VAg3Cu2 (P4/mmm)
functional: HISS+SOC
remark: not the ground state; doubtful
cell volume (Z = 1): 91.52 Å³